With r2SCAN with HSE06 band edges, we obtain for a Cu-site vacancy (VCu) in sulvanite copper niobium sulfide (under the most favorable growth conditions for the defect) a formation energy in the 0 charge state with the Fermi level at the valence band maximum of 1.18 eV and a formation energy in the -1 charge state with the Fermi level at the valence band maximum of 1.36 eV. Calculations on Zr-site Er (ErZr) in tetragonal Zr3SiO8 [I-42m] (Wyck. 2a, frac. coords. 0 0 0, most defect-favoring growth limit) with r2SCAN with HSE06 band edges yield a formation energy in the +1 charge state with the Fermi level at the valence band maximum of 1.18 eV, a formation energy in the 0 charge state with the Fermi level at the valence band maximum of 1.73 eV and a formation energy in the -1 charge state with the Fermi level at the valence band maximum of 2.46 eV.